Formula	Symmetry	Method	Calculated band gap [eV]
BaYAuSeS2	Cmcm	HSE06	2.30